Calculated properties

Crystal; Space group; Case; experimental value; Functional; Result
Re3SnAs6; I4/mmm; element: Sn; -; r²SCAN+rVV10, harmonic, at constant volume; C_v (r2SCAN, harmonic, T = 298 K) 232 J/(mol K)
red lead (Pb3O4); #12; -; Pb3O4 (P42/mbc): standard entropy 211.3 J/(mol K) (298.15 K), heat capacity 146.9 J/(mol K) (298 K); PET-MAD, harmonic (on a structure that the potential relaxed and DFT didn't); "ω_upper/ω_lower of the lowest phonon gap (MLIP, 1 if none) 1.21; MLIP zero-point energy E_ZPE 44.0 meV/atom; S_vib (298 K, MLIP) 212.1 J/(mol K); harmonic phonon heat capacity at 298 K calculated with a machine-learned potential 151.9 J/(mol K)"